DFT results

We ran r²SCAN shifted to the HSE06 gap on Ac2UAs2N2 (C2/m) and found that its refractive index extrapolated to infinite wavelength is 3.18, its high-frequency relative permittivity is 10.1, its refractive index at a wavelength of 589 nm is 3.85, its Δn (long-wavelength limit) is 0.319, its birefringence at a wavelength of 589 nm is 0.899 and its direct absorption onset at α = 1 μm⁻¹ is 1.66 eV.

We ran r²SCAN+rVV10 shifted to the HSE06 gap on Ra2OCl2 (Ibam) and found that its refractive index extrapolated to infinite wavelength is 1.77, its high-frequency relative permittivity is 3.12, its refractive index at a wavelength of 589 nm is 1.79, its Δn (long-wavelength limit) is 0.017, its birefringence at a wavelength of 589 nm is 0.018 and its Abbe value is 40.

We ran r²SCAN+U shifted to the HSE06 gap on KUSiO5 (C2/c) and found that its refractive index extrapolated to infinite wavelength is 1.81, its high-frequency relative permittivity is 3.29, its refractive index at a wavelength of 589 nm is 1.85, its Δn (long-wavelength limit) is 0.091, its birefringence at a wavelength of 589 nm is 0.097 and its Abbe value is 33.

When Ba2MgBiAs (Cmc21) is calculated with r²SCAN+rVV10 shifted to the HSE06 gap, the refractive index extrapolated to infinite wavelength is 3.09, the high-frequency relative permittivity is 9.53, the refractive index at a wavelength of 589 nm is 3.90, the Δn (long-wavelength limit) is 0.067, the birefringence at a wavelength of 589 nm is 0.702 and the direct absorption onset at α = 1 μm⁻¹ is 1.05 eV.

When C4H16I4N2O2Pb (P21/c) is calculated with r²SCAN+rVV10 shifted to the HSE06 gap, the refractive index extrapolated to infinite wavelength is 2.04, the high-frequency relative permittivity is 4.18, the refractive index at a wavelength of 589 nm is 2.20, the Δn (long-wavelength limit) is 0.054, the birefringence at a wavelength of 589 nm is 0.124 and the direct absorption onset at α = 1 μm⁻¹ is 2.61 eV.

When RbNaTl2Cl8 (I-4) is calculated with r²SCAN+rVV10 shifted to the HSE06 gap, the refractive index extrapolated to infinite wavelength is 1.81, the high-frequency relative permittivity is 3.29, the refractive index at a wavelength of 589 nm is 1.87, the Δn (long-wavelength limit) is 0.038, the birefringence at a wavelength of 589 nm is 0.043 and the Abbe value is 17.

We ran r²SCAN shifted to the HSE06 gap on AgGeF5 (C2/c) and found that its refractive index extrapolated to infinite wavelength is 1.50, its high-frequency relative permittivity is 2.24, its refractive index at a wavelength of 589 nm is 1.51, its Δn (long-wavelength limit) is 0.020, its birefringence at a wavelength of 589 nm is 0.023 and its Abbe value is 60.

When ErCrTeO6 (P-31c) is calculated with r²SCAN+U shifted to the HSE06 gap, the refractive index extrapolated to infinite wavelength is 1.94, the high-frequency relative permittivity is 3.76, the refractive index at a wavelength of 589 nm is 1.97, the Δn (long-wavelength limit) is 0.088, the birefringence at a wavelength of 589 nm is 0.097 and the Abbe value is 41.

We ran r²SCAN+rVV10 shifted to the HSE06 gap on C4H3CuI2N2 (P21/c) and found that its refractive index extrapolated to infinite wavelength is 2.16, its high-frequency relative permittivity is 4.68, its refractive index at a wavelength of 589 nm is 2.82, its Δn (long-wavelength limit) is 0.521, its birefringence at a wavelength of 589 nm is 1.507 and its direct absorption onset at α = 1 μm⁻¹ is 2.07 eV.

We ran r²SCAN shifted to the HSE06 gap on RaCa2Y6O12 (P-6) and found that its refractive index extrapolated to infinite wavelength is 1.93, its high-frequency relative permittivity is 3.73, its refractive index at a wavelength of 589 nm is 1.96, its Δn (long-wavelength limit) is 0.031, its birefringence at a wavelength of 589 nm is 0.033 and its Abbe value is 42.

We ran r²SCAN+rVV10 shifted to the HSE06 gap on RbEuPSe4 (P21/m) and found that its refractive index extrapolated to infinite wavelength is 2.35, its high-frequency relative permittivity is 5.52, its refractive index at a wavelength of 589 nm is 2.14, its Δn (long-wavelength limit) is 0.210, its birefringence at a wavelength of 589 nm is 0.189 and its direct absorption onset at α = 1 μm⁻¹ is 1.62 eV.

When Cs3Cm(PO4)2 (P-3m1) is calculated with r²SCAN shifted to the HSE06 gap, the refractive index extrapolated to infinite wavelength is 1.66, the high-frequency relative permittivity is 2.74, the refractive index at a wavelength of 589 nm is 1.67, the Δn (long-wavelength limit) is 0.019, the birefringence at a wavelength of 589 nm is 0.020 and the Abbe value is 71.

When KTlGa2Br8 (R-3) is calculated with r²SCAN+rVV10 shifted to the HSE06 gap, the refractive index extrapolated to infinite wavelength is 1.85, the high-frequency relative permittivity is 3.41, the refractive index at a wavelength of 589 nm is 1.89, the Δn (long-wavelength limit) is 0.003, the birefringence at a wavelength of 589 nm is 0.002 and the Abbe value is 28.

When SrYAgTe3 (Cmcm) is calculated with r²SCAN+rVV10 shifted to the HSE06 gap, the refractive index extrapolated to infinite wavelength is 2.84, the high-frequency relative permittivity is 8.07, the refractive index at a wavelength of 589 nm is 3.24, the Δn (long-wavelength limit) is 0.024, the birefringence at a wavelength of 589 nm is 0.066 and the direct absorption onset at α = 1 μm⁻¹ is 1.77 eV.

When Na3HoTm2S6 (C2/m) is calculated with r²SCAN shifted to the HSE06 gap, the refractive index extrapolated to infinite wavelength is 2.21, the high-frequency relative permittivity is 4.86, the refractive index at a wavelength of 589 nm is 2.30, the Δn (long-wavelength limit) is 0.111, the birefringence at a wavelength of 589 nm is 0.137 and the Abbe value is 17.

We ran r²SCAN+U shifted to the HSE06 gap on K2VW3O12 (C2/m) and found that its refractive index extrapolated to infinite wavelength is 2.16, its high-frequency relative permittivity is 4.66, its refractive index at a wavelength of 589 nm is 2.26, its Δn (long-wavelength limit) is 0.146, its birefringence at a wavelength of 589 nm is 0.180 and its direct absorption onset at α = 1 μm⁻¹ is 2.49 eV.

We ran r²SCAN+rVV10 shifted to the HSE06 gap on CdC10N2H8I2 (Cmmm) and found that its refractive index extrapolated to infinite wavelength is 1.91, its high-frequency relative permittivity is 3.65, its refractive index at a wavelength of 589 nm is 1.99, its Δn (long-wavelength limit) is 0.266, its birefringence at a wavelength of 589 nm is 0.317 and its direct absorption onset at α = 1 μm⁻¹ is 3.07 eV.

We ran r²SCAN+rVV10 shifted to the HSE06 gap on Na2PdBr6 (P21/c) and found that its refractive index extrapolated to infinite wavelength is 2.53, its high-frequency relative permittivity is 6.42, its refractive index at a wavelength of 589 nm is 4.10, its Δn (long-wavelength limit) is 0.057, its birefringence at a wavelength of 589 nm is 0.262 and its direct absorption onset at α = 1 μm⁻¹ is 1.94 eV.

When Na3As-type trisodium antimonide is calculated with r²SCAN+rVV10 shifted to the HSE06 gap, the refractive index extrapolated to infinite wavelength is 2.75, the high-frequency relative permittivity is 7.55, the refractive index at a wavelength of 589 nm is 3.43, the Δn (long-wavelength limit) is 0.017, the birefringence at a wavelength of 589 nm is 0.143 and the direct absorption onset at α = 1 μm⁻¹ is 1.12 eV.

When CoTiV4O12 (C2) is calculated with r²SCAN+U shifted to the HSE06 gap, the refractive index extrapolated to infinite wavelength is 2.15, the high-frequency relative permittivity is 4.62, the refractive index at a wavelength of 589 nm is 2.26, the Δn (long-wavelength limit) is 0.116, the birefringence at a wavelength of 589 nm is 0.145 and the direct absorption onset at α = 1 μm⁻¹ is 2.68 eV.

When C17H14O6 (P-1) is calculated with r²SCAN+rVV10 shifted to the HSE06 gap, the refractive index extrapolated to infinite wavelength is 1.89, the high-frequency relative permittivity is 3.57, the refractive index at a wavelength of 589 nm is 2.00, the Δn (long-wavelength limit) is 0.626, the birefringence at a wavelength of 589 nm is 0.812 and the Abbe value is 8.6.

When magnesium telluride (R-3m) is calculated with r²SCAN+rVV10 shifted to the HSE06 gap, the refractive index extrapolated to infinite wavelength is 2.31, the high-frequency relative permittivity is 5.35, the refractive index at a wavelength of 589 nm is 2.46, the Δn (long-wavelength limit) is 0.014, the birefringence at a wavelength of 589 nm is 0.012 and the Abbe value is 12.

When La2NiGaO6 (C2/m) is calculated with r²SCAN+U shifted to the HSE06 gap, the refractive index extrapolated to infinite wavelength is 2.42, the high-frequency relative permittivity is 5.85, the refractive index at a wavelength of 589 nm is 3.02, the Δn (long-wavelength limit) is 0.306, the birefringence at a wavelength of 589 nm is 0.476 and the direct absorption onset at α = 1 μm⁻¹ is 2.14 eV.

We ran r²SCAN shifted to the HSE06 gap on Ca4Al6WO16 (I-43m) and found that its refractive index extrapolated to infinite wavelength is 1.62, its high-frequency relative permittivity is 2.64, its refractive index at a wavelength of 589 nm is 1.64, its Abbe value is 48, its direct absorption onset at α = 1 μm⁻¹ is 6.26 eV and its calculated energy difference ΔE (absorption onset minus band gap) is 0.72 eV.

When Ag2CdSnSeS3 (Cm) is calculated with r²SCAN+rVV10 shifted to the HSE06 gap, the refractive index extrapolated to infinite wavelength is 2.61, the high-frequency relative permittivity is 6.81, the refractive index at a wavelength of 589 nm is 2.75, the Δn (long-wavelength limit) is 0.104, the birefringence at a wavelength of 589 nm is 0.285 and the direct absorption onset at α = 1 μm⁻¹ is 1.19 eV.

When LiLaMo2O8 (I-4) is calculated with r²SCAN shifted to the HSE06 gap, the refractive index extrapolated to infinite wavelength is 2.08, the high-frequency relative permittivity is 4.32, the refractive index at a wavelength of 589 nm is 2.13, the Δn (long-wavelength limit) is 0.053, the birefringence at a wavelength of 589 nm is 0.057 and the Abbe value is 28. Measurements on LiLaMo2O8 (I41/a) find a refractive index of 2.05 (single crystal, approximate, 2% Nd-doped laser crystal, listed for 1.06 um emission).

We ran r²SCAN+rVV10 shifted to the HSE06 gap on CsLiCeS3 (P21/m) and found that its refractive index extrapolated to infinite wavelength is 2.21, its high-frequency relative permittivity is 4.88, its refractive index at a wavelength of 589 nm is 2.44, its Δn (long-wavelength limit) is 0.228, its birefringence at a wavelength of 589 nm is 0.378 and its direct absorption onset at α = 1 μm⁻¹ is 2.45 eV.

We ran r²SCAN+rVV10 shifted to the HSE06 gap on LiAg2LaCl6 (R3) and found that its refractive index extrapolated to infinite wavelength is 1.85, its high-frequency relative permittivity is 3.44, its refractive index at a wavelength of 589 nm is 1.89, its Δn (long-wavelength limit) is 0.012, its birefringence at a wavelength of 589 nm is 0.013 and its Abbe value is 33.

We ran r²SCAN+rVV10 shifted to the HSE06 gap on MoBr6 (R-3) and found that its refractive index extrapolated to infinite wavelength is 3.68, its high-frequency relative permittivity is 13.5, its refractive index at a wavelength of 589 nm is 1.83, its Δn (long-wavelength limit) is 0.317, its birefringence at a wavelength of 589 nm is 0.354 and its direct absorption onset at α = 1 μm⁻¹ is 0.81 eV.

We ran r²SCAN+rVV10 shifted to the HSE06 gap on CsNaCeSe3 (P21/m) and found that its refractive index extrapolated to infinite wavelength is 2.32, its high-frequency relative permittivity is 5.39, its refractive index at a wavelength of 589 nm is 2.91, its Δn (long-wavelength limit) is 0.239, its birefringence at a wavelength of 589 nm is 0.716 and its direct absorption onset at α = 1 μm⁻¹ is 2.12 eV.

We ran r²SCAN+rVV10 shifted to the HSE06 gap on K5AuP2 (P63/mmc) and found that its refractive index extrapolated to infinite wavelength is 2.41, its high-frequency relative permittivity is 5.79, its refractive index at a wavelength of 589 nm is 3.13, its Δn (long-wavelength limit) is 0.653, its birefringence at a wavelength of 589 nm is 1.604 and its direct absorption onset at α = 1 μm⁻¹ is 1.70 eV.

We ran r²SCAN+rVV10 shifted to the HSE06 gap on Fr2TlInBr6 (Fm-3m) and found that its refractive index extrapolated to infinite wavelength is 1.98, its high-frequency relative permittivity is 3.91, its refractive index at a wavelength of 589 nm is 2.10, its direct absorption onset at α = 1 μm⁻¹ is 3.08 eV, its calculated energy difference ΔE (absorption onset minus band gap) is 0.78 eV and its direct absorption onset at α = 10 μm⁻¹ is 3.08 eV.